Calculated properties

At the PBEsol level, Zr3Ni4 in I4/mmm shows a unit cell volume (14 atoms) of 211.5 Å³.

At the r2SCAN+D3(BJ) level, AuAsSe4 in P-1 shows a conventional cell volume of 350.0 Å³ and a number of formula units Z of 2.

According to r2SCAN, Bi2I4O13 in P212121 has a unit cell volume (76 atoms) of 1210 Å³ and a volume per atom of 15.92 Å³.

According to PBEsol, La4RuAu3 in Pmm2 has a conventional cell volume of 204.4 Å³ and a number of atoms in the cell of 8.

At the r2SCAN level, PdAu2Sn2 in C2/c shows a unit cell volume of 399.0 Å³ and a number of atoms in the cell of 20.

According to HSEsol, stannite Ag2ZnSiSe4 in I-42m has a cell volume (Z = 2) of 376.0 Å³ and a volume per atom of 23.50 Å³.

At the PET-OMat-S (machine-learned potential) level, Ti2InS3 in P-3m1 shows a unit-cell volume of 116.6 Å³ and a number of atoms in the cell of 6.

According to HSE06, Nb3P4 in Immm has a volume of the unit cell of 212.5 Å³ and a number of formula units Z of 2.

At the r2SCAN level, CaMg3Al2Te7 in P1 shows a unit-cell volume of 455.6 Å³ and a number of atoms in the cell of 13.

According to BEEF-vdW, Sc4CS3 in I4/mmm has a unit cell volume (16 atoms) of 269.2 Å³.

At the PBE level, La4As3 in R-3m shows a volume of the unit cell (hexagonal axes, Z = 3) of 681.0 Å³ and a volume per atom of 32.43 Å³.

According to rMS-RPBEl, MnCoAl in P4/nmm has a unit cell volume (Z = 2) of 69.09 Å³.

According to rev-vdW-DF2, ordered Sn0.25Ge0.75O2 in P2 has a unit-cell volume of 123.5 Å³, a number of atoms in the cell of 12 and a volume per atom of 10.29 Å³.

At the PBEsol level, Ca2La2Ir8As5P3 in Imm2 shows a volume of the unit cell of 726.5 Å³ and a number of formula units Z of 2.

According to TM, HP3-silicon disulfide has a conventional cell volume (Z = 4) of 255.8 Å³.

At the PBEsol level, GdRhGa in C2/m shows a unit cell volume of 236.0 Å³ and a number of atoms in the cell of 12.